We ran r²SCAN on SrNb8O14 (Pbam) (at 300 K) and found that its lattice thermal conductivity within one 100 nm grain (a) is 2.0 W/(m K), its lattice thermal conductivity within one 100 nm grain (b) is 2.2 W/(m K) and its lattice thermal conductivity within one 100 nm grain (c) is 3.6 W/(m K).
We ran r²SCAN+rVV10 on BaCa2Se3 (P-3m1) (300 K) and found that its lattice thermal conductivity within one 100 nm grain (a) is 3.9 W/(m K), its lattice thermal conductivity within one 100 nm grain (b) is 3.9 W/(m K) and its lattice thermal conductivity within one 100 nm grain (c) is 2.8 W/(m K).
When orthorhombic Ba2SiO4 (Pnma) (at 300 K) is calculated with r²SCAN, the lattice thermal conductivity within one 100 nm grain (a) is 1.1 W/(m K), the lattice thermal conductivity within one 100 nm grain (b) is 1.1 W/(m K) and the lattice thermal conductivity within one 100 nm grain (c) is 0.81 W/(m K).
When AgAuS4 (P2/c) (300 K) is calculated with r²SCAN, the lattice thermal conductivity within one 100 nm grain (a) is 1.4 W/(m K), the lattice thermal conductivity within one 100 nm grain (b) is 0.64 W/(m K) and the lattice thermal conductivity within one 100 nm grain (c) is 2.1 W/(m K).
We ran r²SCAN on Nb3O7F (Cm) (600 K) and found that its lattice thermal conductivity within one 100 nm grain (a) is 3.1 W/(m K), its lattice thermal conductivity within one 100 nm grain (b) is 3.5 W/(m K) and its lattice thermal conductivity within one 100 nm grain (c) is 4.4 W/(m K).
We ran r²SCAN on SnGe2Si (I-42d) (at 300 K) and found that its lattice thermal conductivity within one 100 nm grain (a) is 9.4 W/(m K), its lattice thermal conductivity within one 100 nm grain (b) is 9.4 W/(m K) and its lattice thermal conductivity within one 100 nm grain (c) is 7.2 W/(m K).
When Sr2Cu(BO3)2 (C2/m) (at 300 K) is calculated with r²SCAN, the lattice thermal conductivity within one 100 nm grain (a) is 1.5 W/(m K), the lattice thermal conductivity within one 100 nm grain (b) is 4.2 W/(m K) and the lattice thermal conductivity within one 100 nm grain (c) is 2.7 W/(m K).
When Y3FeO6 (Cmc21) (at 600 K) is calculated with r²SCAN+U, the lattice thermal conductivity within one 100 nm grain (a) is 2.2 W/(m K), the lattice thermal conductivity within one 100 nm grain (b) is 1.9 W/(m K) and the lattice thermal conductivity within one 100 nm grain (c) is 2.9 W/(m K).
We ran r²SCAN on CuInAl4Se8 (C2) (at 300 K) and found that its lattice thermal conductivity within one 100 nm grain (a) is 2.4 W/(m K), its lattice thermal conductivity within one 100 nm grain (b) is 2.6 W/(m K) and its lattice thermal conductivity within one 100 nm grain (c) is 2.4 W/(m K).
When Mg3Hf2ZrN6 (C2/m) (600 K) is calculated with r²SCAN, the lattice thermal conductivity within one 100 nm grain (a) is 4.8 W/(m K), the lattice thermal conductivity within one 100 nm grain (b) is 4.6 W/(m K) and the lattice thermal conductivity within one 100 nm grain (c) is 2.9 W/(m K).
We ran r²SCAN+rVV10 on Ca3As2P (P-62m) (300 K) and found that its lattice thermal conductivity within one 100 nm grain (a) is 2.7 W/(m K), its lattice thermal conductivity within one 100 nm grain (b) is 2.7 W/(m K) and its lattice thermal conductivity within one 100 nm grain (c) is 3.5 W/(m K).
When CaFeOSe (Pnma) (300 K) is calculated with r²SCAN, the lattice thermal conductivity within one 100 nm grain (a) is 3.3 W/(m K), the lattice thermal conductivity within one 100 nm grain (b) is 3.3 W/(m K) and the lattice thermal conductivity within one 100 nm grain (c) is 2.5 W/(m K).
We ran r²SCAN+rVV10 on Rh2Te2IBr (Cm) (at 600 K) and found that its lattice thermal conductivity within one 100 nm grain (a) is 0.98 W/(m K), its lattice thermal conductivity within one 100 nm grain (b) is 4.2 W/(m K) and its lattice thermal conductivity within one 100 nm grain (c) is 2.9 W/(m K).
When TlBa3US6 (R-3c) (at 600 K) is calculated with r²SCAN+rVV10, the lattice thermal conductivity within one 100 nm grain (a) is 0.54 W/(m K), the lattice thermal conductivity within one 100 nm grain (b) is 0.54 W/(m K) and the lattice thermal conductivity within one 100 nm grain (c) is 0.58 W/(m K).
When ZnInGeAs3 (Cm) (600 K) is calculated with r²SCAN+rVV10, the lattice thermal conductivity within one 100 nm grain (a) is 3.1 W/(m K), the lattice thermal conductivity within one 100 nm grain (b) is 4.1 W/(m K) and the lattice thermal conductivity within one 100 nm grain (c) is 3.0 W/(m K).
We ran r²SCAN on manganese gallium selenide (MnGa2Se4) (I-42m) (600 K) and found that its lattice thermal conductivity within one 100 nm grain (a) is 3.3 W/(m K), its lattice thermal conductivity within one 100 nm grain (b) is 3.3 W/(m K) and its lattice thermal conductivity within one 100 nm grain (c) is 1.5 W/(m K).
When beryllium aluminate (BeAl2O4) (Pnma) (600 K) is calculated with r²SCAN, the lattice thermal conductivity within one 100 nm grain (a) is 7.4 W/(m K), the lattice thermal conductivity within one 100 nm grain (b) is 11 W/(m K) and the lattice thermal conductivity within one 100 nm grain (c) is 11 W/(m K).
When In2Se3 (Imm2) (at 300 K) is calculated with r²SCAN+rVV10, the lattice thermal conductivity within one 100 nm grain (a) is 3.4 W/(m K), the lattice thermal conductivity within one 100 nm grain (b) is 1.3 W/(m K) and the lattice thermal conductivity within one 100 nm grain (c) is 1.3 W/(m K).
We ran r²SCAN+rVV10 on La3CuSiSe7 (P63) (at 300 K) and found that its lattice thermal conductivity within one 100 nm grain (a) is 1.1 W/(m K), its lattice thermal conductivity within one 100 nm grain (b) is 1.1 W/(m K) and its lattice thermal conductivity within one 100 nm grain (c) is 1.6 W/(m K).
We ran r²SCAN+rVV10 on Ba2ZnAsN (P21/m) (300 K) and found that its lattice thermal conductivity within one 100 nm grain (a) is 1.4 W/(m K), its lattice thermal conductivity within one 100 nm grain (b) is 2.7 W/(m K) and its lattice thermal conductivity within one 100 nm grain (c) is 1.3 W/(m K).
When Ga2Al2As2O9 (Pbam) (300 K) is calculated with r²SCAN, the lattice thermal conductivity within one 100 nm grain (a) is 3.0 W/(m K), the lattice thermal conductivity within one 100 nm grain (b) is 3.3 W/(m K) and the lattice thermal conductivity within one 100 nm grain (c) is 5.2 W/(m K).
We ran r²SCAN+U on CaFe3O(PO4)3 (P21/m) (at 600 K) and found that its lattice thermal conductivity within one 100 nm grain (a) is 1.2 W/(m K), its lattice thermal conductivity within one 100 nm grain (b) is 2.2 W/(m K) and its lattice thermal conductivity within one 100 nm grain (c) is 1.2 W/(m K).
When KAgTe (P63/mmc) (300 K) is calculated with r²SCAN+rVV10, the lattice thermal conductivity within one 100 nm grain (a) is 1.2 W/(m K), the lattice thermal conductivity within one 100 nm grain (b) is 1.2 W/(m K) and the lattice thermal conductivity within one 100 nm grain (c) is 0.51 W/(m K).
When FeScIrO6 (P-31c) (600 K) is calculated with r²SCAN+U, the lattice thermal conductivity within one 100 nm grain (a) is 2.4 W/(m K), the lattice thermal conductivity within one 100 nm grain (b) is 2.4 W/(m K) and the lattice thermal conductivity within one 100 nm grain (c) is 2.1 W/(m K).